Simulation summary

Q: What does r2SCAN+rVV10 give for AgSbO(SeO3)2 [Cmcm]?
A: The Se 4p orbital occupancy per atom is 2.0, the centroid of the occupied Se 4p PDOS (E_VBM = 0) is -5.95 eV, the O 2p orbital occupancy per atom is 4.8 and the centroid of the occupied O 2p PDOS (E_VBM = 0) is -3.93 eV.

Task: estimate the r2SCAN+U result for Ca2LaMoO6 [P21/c].
Answer: La 5d orbital occupancy per atom 1.2, centroid of the occupied La 5d PDOS (E_VBM = 0) -4.05 eV, La 4f orbital occupancy per atom 0.3, centroid of the occupied La 4f PDOS (E_VBM = 0) -2.95 eV, Mo 4d orbital occupancy per atom 3.5 and centroid of the occupied Mo 4d PDOS (E_VBM = 0) -4.92 eV

Task: estimate the DFT (r2SCAN) result for FeZn8 [I4/mmm].
Answer: Fe 3d orbital occupancy per atom 7.0, centre of gravity of the occupied Fe 3d states with respect to the Fermi energy -2.56 eV, Zn 3d orbital occupancy per atom 10 and centre of gravity of the occupied Zn 3d states with respect to the Fermi energy -8.02 eV

Task: estimate the DFT (r2SCAN) result for PdRhTe [Pnma].
Answer: Pd 4d orbital occupancy per atom 9.3, centre of gravity of the occupied Pd 4d states with respect to the Fermi energy -2.73 eV, Rh 4d orbital occupancy per atom 8.4, centre of gravity of the occupied Rh 4d states with respect to the Fermi energy -2.67 eV, Te 5s orbital occupancy per atom 1.7 and centre of gravity of the occupied Te 5s states with respect to the Fermi energy -12.91 eV

Q: What does DFT (r2SCAN) give for W5Mo4Cr [P4/mmm]?
A: The W 5d orbital occupancy per atom is 4.8, the centre of gravity of the occupied W 5d states with respect to the Fermi energy is -3.08 eV, the Mo 4d orbital occupancy per atom is 5.3, the centre of gravity of the occupied Mo 4d states with respect to the Fermi energy is -3.05 eV, the Cr 3d orbital occupancy per atom is 5.2 and the centre of gravity of the occupied Cr 3d states with respect to the Fermi energy is -2.24 eV.

Task: estimate the DFT (r2SCAN) result for Y2RhGeSi [C2/m].
Answer: Y 4d orbital occupancy per atom 2.0, centre of gravity of the occupied Y 4d states with respect to the Fermi energy -2.37 eV, Rh 4d orbital occupancy per atom 8.4, centre of gravity of the occupied Rh 4d states with respect to the Fermi energy -2.66 eV, Ge 4s orbital occupancy per atom 1.4 and centre of gravity of the occupied Ge 4s states with respect to the Fermi energy -8.96 eV

Q: What does DFT (r2SCAN) give for Ho5Si3C [P63/mcm]?
A: The Ho 5d orbital occupancy per atom is 2.0, the Si 3p orbital occupancy per atom is 3.1, the centre of gravity of the occupied Si 3p states with respect to the Fermi energy is -1.82 eV, the C 2p orbital occupancy per atom is 3.2 and the centre of gravity of the occupied C 2p states with respect to the Fermi energy is -1.72 eV.

Q: What does DFT (r2SCAN) give for Rb2KInH6 [Fm-3m]?
A: The Rb 4p orbital occupancy per atom is 6.0, the centroid of the occupied Rb 4p PDOS (E_VBM = 0) is -10.95 eV, the K 3p orbital occupancy per atom is 6.0, the centroid of the occupied K 3p PDOS (E_VBM = 0) is -13.22 eV, the In 5s orbital occupancy per atom is 0.9 and the centroid of the occupied In 5s PDOS (E_VBM = 0) is -5.82 eV.

Task: estimate the r2SCAN+U result for Co4AmO8 [C2/m].
Answer: O 2p orbital occupancy per atom 4.9 and centre of gravity of the occupied O 2p states with respect to the Fermi energy -3.80 eV

Q: What does DFT (r2SCAN) give for CeNiB4 [I4/mmm]?
A: The B 2p orbital occupancy per atom is 2.4 and the centre of gravity of the occupied B 2p states with respect to the Fermi energy is -4.56 eV.

Task: estimate the DFT (r2SCAN) result for Co2Ta9S6 [P-62m].
Answer: Co 3d orbital occupancy per atom 7.8, centre of gravity of the occupied Co 3d states with respect to the Fermi energy -2.69 eV, Ta 5d orbital occupancy per atom 4.0, centre of gravity of the occupied Ta 5d states with respect to the Fermi energy -3.09 eV, S 3p orbital occupancy per atom 4.4 and centre of gravity of the occupied S 3p states with respect to the Fermi energy -5.21 eV

Q: What does DFT (r2SCAN) give for CoRhSb2 [P-3m1]?
A: The Sb 5p orbital occupancy per atom is 3.3 and the centre of gravity of the occupied Sb 5p states with respect to the Fermi energy is -4.02 eV.

Task: estimate the DFT (r2SCAN) result for ordered VW0.25Mo0.75 [Pmmm].
Answer: V 3d orbital occupancy per atom 3.9, centre of gravity of the occupied V 3d states with respect to the Fermi energy -1.60 eV, W 5d orbital occupancy per atom 5.0, centre of gravity of the occupied W 5d states with respect to the Fermi energy -2.20 eV, Mo 4d orbital occupancy per atom 5.4 and centre of gravity of the occupied Mo 4d states with respect to the Fermi energy -2.13 eV

Task: estimate the r2SCAN+rVV10 result for K2MgTe2 [Ibam].
Answer: K 3p orbital occupancy per atom 6.0, centroid of the occupied K 3p PDOS (E_VBM = 0) -13.58 eV, Te 5s orbital occupancy per atom 1.8, centroid of the occupied Te 5s PDOS (E_VBM = 0) -9.55 eV, Te 5p orbital occupancy per atom 5.3 and centroid of the occupied Te 5p PDOS (E_VBM = 0) -1.02 eV

Task: estimate the DFT (r2SCAN) result for YAu2Sb [R3m].
Answer: Sb 5p orbital occupancy per atom 3.8 and centre of gravity of the occupied Sb 5p states with respect to the Fermi energy -3.20 eV

Q: What does DFT (r2SCAN) give for Zr6Cu5Ga [Immm]?
A: The Ga 4p orbital occupancy per atom is 2.6 and the centre of gravity of the occupied Ga 4p states with respect to the Fermi energy is -2.51 eV.

Q: What does DFT (r2SCAN) give for Ni2RuZnN [P4/mmm]?
A: The Ni 3d orbital occupancy per atom is 8.8, the centre of gravity of the occupied Ni 3d states with respect to the Fermi energy is -2.06 eV, the Ru 4d orbital occupancy per atom is 7.3, the centre of gravity of the occupied Ru 4d states with respect to the Fermi energy is -2.98 eV, the Zn 3d orbital occupancy per atom is 10 and the centre of gravity of the occupied Zn 3d states with respect to the Fermi energy is -7.39 eV.

Task: estimate the DFT (r2SCAN) result for Cr3PtP4 [Pm].
Answer: Cr 3d orbital occupancy per atom 5.1, centre of gravity of the occupied Cr 3d states with respect to the Fermi energy -2.53 eV, Pt 5d orbital occupancy per atom 8.8, centre of gravity of the occupied Pt 5d states with respect to the Fermi energy -4.78 eV, P 3p orbital occupancy per atom 3.6 and centre of gravity of the occupied P 3p states with respect to the Fermi energy -4.50 eV

Task: estimate the DFT (r2SCAN) result for Co12Zn2P7 [P-6].
Answer: Co 3d orbital occupancy per atom 8.0, centre of gravity of the occupied Co 3d states with respect to the Fermi energy -2.30 eV, Zn 3d orbital occupancy per atom 10, centre of gravity of the occupied Zn 3d states with respect to the Fermi energy -7.95 eV, P 3p orbital occupancy per atom 3.8 and centre of gravity of the occupied P 3p states with respect to the Fermi energy -5.78 eV

Task: estimate the DFT (r2SCAN) result for LiAcPt2Si2 [P-3m1].
Answer: Ac 6d orbital occupancy per atom 2.2, centre of gravity of the occupied Ac 6d states with respect to the Fermi energy -2.82 eV, Ac 5f orbital occupancy per atom 0.4, centre of gravity of the occupied Ac 5f states with respect to the Fermi energy -3.03 eV, Pt 5d orbital occupancy per atom 9.0 and centre of gravity of the occupied Pt 5d states with respect to the Fermi energy -4.15 eV

Task: estimate the DFT (r2SCAN) result for Ca3Au8Ge3 [C2/m].
Answer: Au 5d orbital occupancy per atom 9.7, centre of gravity of the occupied Au 5d states with respect to the Fermi energy -4.77 eV, Ge 4s orbital occupancy per atom 1.7, centre of gravity of the occupied Ge 4s states with respect to the Fermi energy -8.70 eV, Ge 4p orbital occupancy per atom 3.3 and centre of gravity of the occupied Ge 4p states with respect to the Fermi energy -3.60 eV

Task: estimate the DFT (r2SCAN) result for La2Pd4Ge3Bi [P-4m2].
Answer: Ge 4s orbital occupancy per atom 1.5, centre of gravity of the occupied Ge 4s states with respect to the Fermi energy -8.69 eV, Ge 4p orbital occupancy per atom 2.8, centre of gravity of the occupied Ge 4p states with respect to the Fermi energy -3.03 eV, Bi 6s orbital occupancy per atom 1.7 and centre of gravity of the occupied Bi 6s states with respect to the Fermi energy -11.40 eV

Task: estimate the DFT (r2SCAN) result for SrAl2As2 [P2/m].
Answer: Al 3p orbital occupancy per atom 1.9, As 4s orbital occupancy per atom 1.5, centroid of the occupied As 4s PDOS (E_VBM = 0) -11.23 eV, As 4p orbital occupancy per atom 4.2 and centroid of the occupied As 4p PDOS (E_VBM = 0) -3.04 eV

Q: What does r2SCAN+rVV10 give for KTaCl6 [C2/c]?
A: The K 3p orbital occupancy per atom is 6.0, the centroid of the occupied K 3p PDOS (E_VBM = 0) is -11.63 eV, the Ta 5d orbital occupancy per atom is 3.2, the Cl 3p orbital occupancy per atom is 5.4 and the centroid of the occupied Cl 3p PDOS (E_VBM = 0) is -1.58 eV.

Task: estimate the DFT (r2SCAN) result for Y2Ni2B2CN [P4mm].
Answer: C 2p orbital occupancy per atom 3.2, centre of gravity of the occupied C 2p states with respect to the Fermi energy -3.05 eV, N 2p orbital occupancy per atom 4.1 and centre of gravity of the occupied N 2p states with respect to the Fermi energy -4.80 eV

Task: estimate the DFT (r2SCAN) result for MgZr2Pt2 [P4/mbm].
Answer: Zr 4d orbital occupancy per atom 3.1, centre of gravity of the occupied Zr 4d states with respect to the Fermi energy -2.53 eV, Pt 5d orbital occupancy per atom 8.9 and centre of gravity of the occupied Pt 5d states with respect to the Fermi energy -3.94 eV

Q: What does r2SCAN+U give for MnV3O9 [C2/c]?
A: The Mn 3d orbital occupancy per atom is 4.8, the centroid of the occupied Mn 3d PDOS (E_VBM = 0) is -3.71 eV, the V 3d orbital occupancy per atom is 2.9, the centroid of the occupied V 3d PDOS (E_VBM = 0) is -4.12 eV, the O 2p orbital occupancy per atom is 4.8 and the centroid of the occupied O 2p PDOS (E_VBM = 0) is -3.16 eV.

Q: What does DFT (r2SCAN) give for Eu(HF2)2 [Fddd]?
A: The F 2p orbital occupancy per atom is 5.0 and the centroid of the occupied F 2p PDOS (E_VBM = 0) is -8.08 eV.

Task: estimate the DFT (r2SCAN) result for Ca2AlSi3 [Imm2].
Answer: Al 3p orbital occupancy per atom 2.6, centre of gravity of the occupied Al 3p states with respect to the Fermi energy -3.30 eV, Si 3p orbital occupancy per atom 3.4 and centre of gravity of the occupied Si 3p states with respect to the Fermi energy -3.43 eV

Q: What does DFT (r2SCAN) give for ordered Cs0.75K0.25F [Cmmm]?
A: The Cs 5p orbital occupancy per atom is 5.9, the centroid of the occupied Cs 5p PDOS (E_VBM = 0) is -5.45 eV, the K 3p orbital occupancy per atom is 6.0, the centroid of the occupied K 3p PDOS (E_VBM = 0) is -10.60 eV, the F 2p orbital occupancy per atom is 5.8 and the centroid of the occupied F 2p PDOS (E_VBM = 0) is -0.60 eV.

Q: What does DFT (r2SCAN) give for Nb2Pd9Cu [P4/mmm]?
A: The Nb 4d orbital occupancy per atom is 3.9, the centre of gravity of the occupied Nb 4d states with respect to the Fermi energy is -3.46 eV, the Pd 4d orbital occupancy per atom is 9.2, the centre of gravity of the occupied Pd 4d states with respect to the Fermi energy is -3.33 eV, the Cu 3d orbital occupancy per atom is 9.8 and the centre of gravity of the occupied Cu 3d states with respect to the Fermi energy is -1.84 eV.

Task: estimate the r2SCAN+rVV10 result for K3Sc2NpTe6 [C2/m].
Answer: K 3p orbital occupancy per atom 6.0, centroid of the occupied K 3p PDOS (E_VBM = 0) -14.36 eV, Sc 3d orbital occupancy per atom 1.6, centroid of the occupied Sc 3d PDOS (E_VBM = 0) -2.29 eV, Np 6d orbital occupancy per atom 2.0 and Np 5f orbital occupancy per atom 4.2